First-principles data

Calculations on a Mg-for-Cu substitution (Mg_Cu) in 2H-AlCuO2 with r2SCAN with HSE06 band edges yield a zero-phonon transition energy for hole capture by the q = 0 defect of 2.58 eV, an E_rel (h⁺ capture at q = 0) of 0.32 eV, an average phonon energy for hole capture in charge state 0 of 87 meV, a Huang–Rhys factor S (lower bound, hole capture, q = 0) of 3.7, a classical activation energy for non-radiative capture of a hole by the defect with charge 0 of 4.01 eV and a luminescence band maximum for radiative capture of a hole by the defect with charge 0 of 2.26 eV. With HSE06+SOC, we obtain for Mo3Se4S2 [P3m1] an intrinsic conductivity normalised by the relaxation time τ at 600 K of 0.0026 ×10¹⁸ per Ω m s and an intrinsic conductivity normalised by the relaxation time τ at 900 K of 0.060 ×10¹⁸ per Ω m s. Calculations on VSr2N3 [C2/c] (at 600 K) with r²SCAN yield a cubic-to-harmonic force ratio in percent at classical thermal displacements of 20, a 4ph percentage of the scattering rate of heat-carrying modes of 28 and a tunnelling contribution as a percentage of thermal conductivity of 46. With r2SCAN+rVV10 shifted to the HSE06 gap, we obtain for SnTmTlBr6 [P312] (remark: 4f levels left out) a direct absorption edge (α = 1 μm⁻¹) of 4.00 eV, a computed blueshift of the absorption onset from the bandgap of 0.08 eV, a direct absorption edge (α = 10 μm⁻¹) of 4.10 eV, a linear absorption coefficient (direct transitions, 589 nm) of 0.00 per μm and a limiting efficiency of a 0.5-micrometre-thick solar cell based on the direct absorption spectrum of 0.0 %. Calculations on BaCs4Cl6 [R-3c] with r2SCAN+rVV10 yield a G-modulus of 8 GPa and a Young modulus of 19 GPa. Calculations on a Se monovacancy (V_Se) in AlZnPSe [R3m] with HSE (remark: further charges may be stable) yield an E(2+/0) - E_VBM of 1.21 eV, an E_CBM - E(2+/0) of 1.70 eV, an E(0/2−) - E_VBM of 2.40 eV and an E_CBM - E(0/2−) of 0.51 eV. With LDA, we obtain for rocksalt PbSe [Fm-3m] (-2.4% biaxial strain in the (110) plane) an E(ε) − E(0) of 11.51 meV per atom and an average in-plane stress (σxx + σyy)/2 (tensile > 0) of -2.892 GPa. Calculations on Co3S8 [R-3] with r²SCAN yield a n(Co 3d) per atom summed over filled states of 7.7, an occupied Co 3d band center relative to the Fermi level of -2.47 eV, a n(S 3p) per atom summed over filled states of 4.3 and an occupied S 3p band center relative to the Fermi level of -4.81 eV.